TiBi₂FeO₆ (space group #148) by r²SCAN -> cell volume V (hexagonal axes, 30 atoms) 373.4 Å³
Zr₃Si₅ (space group #189) by LAK -> cell volume V 135.7 Å³, number of formula units Z 1, volume per atom 16.96 Å³
AuSnSb (space group #215) by PET-MAD-S 1.6 (machine-learned potential) -> cell volume V (12 atoms) 311.8 Å³
zinc-blende silicon carbide by GFN1-xTB (tight binding) -> cell volume V (Z = 4) 90.17 Å³
Al₂RuO₅ (space group #14) by r²SCAN -> cell volume V 589.4 Å³, number of formula units Z 8
rhodium(III) sulfide (space group #60) by MACE-MPA-0 (a learned potential that was trained on PBE), at its own relaxed structure and not DFT's -> cell volume V (Z = 4) 325.8 Å³
ordered Hf₂TiSi₀.₅Ge₁.₅ (space group #38) by optB88-vdW -> cell volume V 360.3 Å³, number of atoms in the cell 20
Li₃Fe₂PdF₁₂ (space group #109) by r2SCAN+U -> cell volume V 799.2 Å³, number of formula units Z 4
LiNiInF6 (space group P42nm) by r2SCAN+U -> cell volume V (Z = 2) 211.7 Å³
Ag₃TeI (space group #146) by r²SCAN -> cell volume V (hexagonal axes) 405.5 Å³, number of atoms in the cell 15, volume per atom 27.03 Å³
Ta₂MoTe₆ (space group #12) by r2SCAN+D4 -> cell volume V (Z = 2) 492.5 Å³
Ba₃SnSiS₇ (space group #173) by r²SCAN -> cell volume V (Z = 2) 727.4 Å³